Simulation summary

r2SCAN run on Cr2Pt9In (P4/mmm) finished: magnetic moment per atom = 0.00 Bohr magnetons per atom
HSE06 run on monoclinic Hf₇O₂₀Sn₃ (P2/c, no. 13) finished: magnetic moment per atom = 0.00 Bohr magnetons per atom